Computed values

Crystal  Space group  System  Method  Remark  Result
MnAlSi  I4mm  -  r2SCAN  -  K_0 188 GPa
scandium monoarsenide  -  thin film exposing the (001) face, about 14 Å thick, with Y for the outermost Sc  N12-SX  -  average DOS within approximately ±0.2 eV of the Fermi level 0.076 states/eV per atom
ZrPtZn₃  P2₁/m  -  r2SCAN  -  Drude plasma energy ħΩ_p 4.01 eV; square root of the mean-square Fermi velocity 4.62 ×10⁵ m/s; ρ_0λ product 14.7 ×10⁻¹⁶ Ω m²; smallest intraband plasma frequency 3.39 eV; largest principal plasma frequency 4.85 eV; ρ × λ (best axis) 10.2 ×10⁻¹⁶ Ω m²
Cs₃Bi₃USe₈  R3̄m  -  r2SCAN+rVV10  -  absolute local spin moment on U including SOC 1.83 μB
Hg2SnS2Br2  P21/c  -  r2SCAN+rVV10  -  K_0 24 GPa
ZrCo₄Pt  F4̄3m  -  r2SCAN  -  computed band gap 0.00 eV
CaVTeO6  P-31c  -  r2SCAN  -  atomic volume 12.7 A^3/atom
Pb2Pa2S7  Imm2  -  r2SCAN  -  electron effective mass 10.00 m₀
BaYCuTeS2  Cmcm  -  r2SCAN+rVV10  -  atomic volume 26.9 A^3/atom
AgBiF₄  P4/mmm  -  PBEsol+D3(BJ)  doubtful  hole conductivity effective mass (directional harmonic mean) 4.211 m₀
InGeTe  R3̄m  -  r2SCAN+rVV10  -  N(E_F) including spin-orbit coupling 0.014 per eV per atom
VSe2I2  C2/m  -  r2SCAN+rVV10  -  barrier height for layer gliding 0.91 meV Å⁻²; energy barrier for interlayer sliding at the more resistant gap if two exist 0.91 meV Å⁻²
Sc₂ZrN₃  Immm  -  r2SCAN  -  superconducting critical temperature T_c at μ* = 0.10 0.80 K; superconducting critical temperature T_c at μ* = 0.16 0.00 K
CrN6H18I7  C2/m  -  r2SCAN+U+rVV10  -  spontaneous magnetization 0.070 T
La₂Mn₂Si₂N  C2/m  -  r2SCAN  -  rigidity modulus 60.7 GPa; Young's modulus 148 GPa; Poisson's ratio 0.21; mass density 5.79 g cm⁻³; inverse volume compressibility 84.7 GPa; universal anisotropy index A^U 0.43
iron arsenide sulfide  P2₁/c  conduction-band electrons  r2SCAN with spin–orbit coupling  The undoped crystal's own electrons and holes change the coefficient by 10 μV/K or more up to 10¹⁸ per cm³ at 600 K and up to 10¹⁹ at 900 K, and the second set's often at heavier doping and lower temperature too. Those values hang on the gap, and on giving electrons and holes the same relaxation time. r2SCAN usually makes a gap too narrow  (S²σ/τ)_max at room temperature 9.0 ×10¹⁰ W/(m K² s); (S²σ/τ)_max at T = 600 K 27 ×10¹⁰ W/(m K² s); (S²σ/τ)_max at T = 900 K 41 ×10¹⁰ W/(m K² s)
ordered H₃In₀.₅Ga₀.₅NF₃  Cm  +2% biaxial strain in the (001) plane  HSE06@PBE  -  computed band gap 6.75 eV
Y₆TaO₁₂  R3̄  -  r2SCAN  -  B/G 2.07; longitudinal speed of sound 6.76 km/s; transverse elastic wave velocity v_t 3.67 km/s; mean sound velocity v_m 4.09 km/s; θ_Debye 511 K; minimal lattice thermal conductivity (k_min) 1.4 W/(m K)
Hf₂TiNiRh₂Al₃  Amm2  -  r2SCAN  -  bare Drude plasma energy 2.17 eV; minimum unscreened ħω_p over polarizations 1.20 eV; lowest plasmon energy 17.07 eV; solar absorptance of an opaque sample 43 %; daylight transmission at 10 nm thickness 19 %; bandwidth of hyperbolic dispersion 0.00 eV
Ba2Ca2Mg  I4/mmm  -  r2SCAN  -  atomic volume 47.2 A^3/atom
YTaN2  Pnma  neutral Y vacancy, Y-rich  r2SCAN  -  formation energy without structural relaxation 5.28 eV; ΔM_net 0.0 μB
body-centered cubic molybdenum(110) contact on rhombohedral indium monoselenide (0001)  -  -  r2SCAN+rVV10 with HSE06 band edges  this method failed a lab check: a barrier's change between two metals on one substrate  Schottky barrier to the conduction band 0.745 eV; Schottky barrier to the valence band 0.379 eV
Hf2SnGeO8  Cmmm  on the lattice of Hf2TiGeO8  DD-RSH-CAM  -  computed band gap 5.27 eV
CaCuTeF  P4/nmm  -  r2SCAN  -  electron effective mass 1.10 m₀